Calculated properties

With r2SCAN meta-GGA, we obtain for Sc2HfN3 [P-3m1] a bulk modulus K of 232 GPa. Calculations on Nb2Fe3Ru [P6_3/mmc] with r2SCAN meta-GGA yield a ⟨q_Bader⟩(Nb) of 0.94 e, a ⟨q_Bader⟩(Fe) of -0.22 e and a ⟨q_Bader⟩(Ru) of -1.22 e. Calculations on NaSbSSe [R3m] (cell parameters taken from NaIrSSe) with HSE06 hybrid DFT yield a calculated Eg (direct) of 1.249 eV. With r2SCAN meta-GGA, we obtain for Fe2Si [P-62m] an ε′(633 nm) of -4.8 and an ε2 at 633 nm of 27. With r2SCAN+rVV10, we obtain for Cd(NO3)(OH)·H2O [Pbca] a CB effective mass mn* within the layers of 4.0 m_0, an electron DOS effective mass of 4.6 m_0, a conduction band effective density of states Nc at 300 K of 2.4e+20 per cm³, an energy separation to the next conduction band of 0.00 eV, a hole eff. mass of 5.5 m_0 and an effective hole mass in the layer plane of 4.1 m_0. Calculations on Mg6Au2Al [Immm] with r2SCAN meta-GGA yield a volume-normalized absorption cross section of a small nanosphere in water (400–700 nm) of 9.8 μm²/μm³ and a volume-normalized absorption cross section of a small nanosphere in water (700–1350 nm) of 2.0 μm²/μm³. With r2SCAN+rVV10, we obtain for GdBr2F [P6_3/mmc] a depth of the other spin channel's band edge below the valence band maximum of 0.03 eV and a CBM offset between the two spin channels of 0.68 eV. Calculations on LaHfBi3 [Pbcm] with r2SCAN+rVV10 yield a volume per atom of 30 Å3/atom.